DFT results

According to r²SCAN, tetragonal BaPt2Zn4 intermetallic (P4_2/mnm) has an imaginary part of the interband dielectric function at 0.5 eV of 32, an imaginary part of the interband dielectric function at 0.75 eV of 28, an imaginary part of the interband dielectric function at 1 eV of 25, an imaginary part of the interband dielectric function at 1.25 eV of 22, an imaginary part of the interband dielectric function at 1.5 eV of 20 and an imaginary part of the interband dielectric function at 2 eV of 24.
According to r2SCAN+U shifted to the HSE06 gap, h-ErMnO3 (remark: 4f levels left out) has a calculated excess of the optical onset over the energy gap of 0.01 eV, a direct absorption onset at α = 10 μm⁻¹ of 4.03 eV, a direct absorption coefficient at 589 nm of 0.00 per μm and an ideal solar cell efficiency for a 0.5 μm thick absorber with direct absorption only of 9.7 %.